Task: estimate the r2SCAN result for MgRu$_{2}$B$_{2}$ (space group #127) (remark: metallic, and in good metals electrons carry most of the heat).
Answer: bulk over shear modulus 2.14, longitudinal sound speed 6.97 km/s, transverse sound speed 3.74 km/s, mean sound speed 4.18 km/s, Debye temperature 566 K and minimum lattice thermal conductivity 1.7 W/(m K)

Q: What does r2SCAN give for ZrSnSe$_{4}$ (space group #10)?
A: The formation energy is -0.94 eV/atom.

Q: What does r2SCAN give for Ca$_{4}$Ta$_{2}$O$_{9}$ (space group #165)?
A: The elastic constant (C11) is 234 GPa, the elastic constant (C12) is 116 GPa, the elastic constant (C13) is 69.9 GPa, the elastic constant (C33) is 192 GPa, the elastic constant (C44) is 49.3 GPa and the elastic constant (C14) is 10.4 GPa.

Task: estimate the r2SCAN result for TiFeNiAl (space group #216) (+4.5% (001) biaxial strain, out-of-plane dimension fixed) (remark: doubtful).
Answer: lowest optical phonon at the zone centre (negative if imaginary) 175.6 cm⁻¹

Task: estimate the r2SCAN result for VW$_{3}$Cr$_{2}$ (space group #123).
Answer: bulk modulus 286 GPa

Task: estimate the r2SCAN result for La$_{2}$NCl$_{2}$F (space group #72).
Answer: energy above hull 0.0 meV/atom, cohesive energy 5.65 eV/atom and density 5.19 g/cm³

Task: estimate the r2SCAN+rVV10 result for Sc$_{4}$As$_{2}$S$_{3}$ (space group #2).
Answer: formation energy -1.92 eV/atom

Task: estimate the r2SCAN + SOC result for conduction-band electrons in Ba$_{2}$PdF$_{6}$ (space group #64) (remark: The electrons are so heavy that they may hop rather than move in bands, which the calculation assumes).
Answer: Seebeck coefficient at 600 K (doping 1e+18 per cm³) -808 μV/K, Seebeck coefficient at 600 K (doping 1e+19 per cm³) -610 μV/K, Seebeck coefficient at 600 K (doping 1e+20 per cm³) -411 μV/K and Seebeck coefficient at 600 K (doping 1e+21 per cm³) -206 μV/K

Task: estimate the r2SCAN result for the (110) surface of Al3O3N (space group Pnma) (ending in half a plane of Al over Al2O3N and Al).
Answer: outer atoms move out from slab middle (Al) -1.21 Å

Task: estimate the r2SCAN+rVV10 shifted to the HSE06 gap result for K$_{2}$MgI$_{2}$Br$_{2}$ (space group #12).
Answer: refractive index at 589 nm (nearly perpendicular to the bc plane) 1.82, refractive index at 589 nm (at 7° from c) 1.86 and refractive index at 589 nm (along b) 1.87

Q: What does r2SCAN give for La$_{5}$IrSn$_{2}$ (space group #55)?
A: The unscreened plasma energy of free electrons is 1.79 eV, the least unscreened plasma energy over polarisations is 1.44 eV, the lowest plasmon is 11.99 eV, the sunlight absorbed by an opaque piece is 50 %, the daylight through a 10 nm film is 32 % and the width of hyperbolic range is 0.00 eV.

Q: What does HSE06 + SOC give for conduction-band electrons in CaRh$_{2}$O$_{4}$ (space group #62)?
A: The highest power factor over relaxation time (with a coefficient of at least 100 microvolt per K, 300 K) is 4.0 ×10¹⁰ W/(m K² s).

Task: estimate the EV93 result for MgZn$_{6}$S$_{6}$Se (space group #160) (-1% biaxial strain parallel to (0001)).
Answer: calculated band gap 2.34 eV

Task: estimate the r2SCAN+rVV10 result for K$_{3}$ClF$_{2}$ (space group #71).
Answer: mean Bader charge (K) 0.86 e, mean Bader charge (Cl) -0.85 e and mean Bader charge (F) -0.87 e

Task: estimate the r2SCAN result for SiBC$_{2}$ (space group #115).
Answer: phonon-limited resistivity at 300 K 11.6 μΩ cm

Q: What does PET-OMat-S (machine-learned potential) give for MgCu$_{4}$Tl (space group #216) (remark: without LO-TO splitting)?
A: The highest zone-center phonon frequency is 275 cm-1.

Q: What does HSE06+D3 give for BaPbI$_{4}$ (space group #12)?
A: The calculated band gap is 3.28 eV.

Q: What does r2SCAN give for Rh4Pt4Sn (space group I4/mmm)?
A: The unscreened plasma energy of free electrons is 5.60 eV, the least unscreened plasma energy over polarisations is 5.48 eV, the plasmonic quality −ε1/ε2 at 633 nm is 0.65, the sunlight absorbed by an opaque piece is 25 %, the daylight through a 10 nm film is 17 % and the width of hyperbolic range is 0.00 eV.

Q: What does r2SCAN+rVV10 give for Pnma ZrGe(001) on Pnma YF3(101) (remark: this method failed a lab check: work of separation)?
A: The work of separation is 0.79 J/m².

Task: estimate the HSE06 result for VAsO$_{4}$ (space group #52).
Answer: calculated band gap 2.55 eV

Q: What does LDA give for AgC2N3 (space group Pnma) (at 6 GPa)?
A: The calculated band gap is 2.78 eV.

Task: estimate the r2SCAN+rVV10 result for Sr3Rh2Bi4 (space group C2/m).
Answer: states at Fermi level with spin-orbit coupling 0.48 per eV per atom

Q: What does r2SCAN give for K$_{7}$SrY$_{2}$B$_{15}$O$_{30}$ (space group #155)?
A: The formation energy is -2.74 eV/atom.

Task: estimate the r2SCAN result for Nb$_{5}$Ge$_{2}$Sb (space group #140).
Answer: unscreened plasma energy of free electrons 4.22 eV, least unscreened plasma energy over polarisations 4.01 eV, lowest plasmon 19.83 eV, sunlight absorbed by an opaque piece 42 %, daylight through a 10 nm film 26 % and width of hyperbolic range 0.00 eV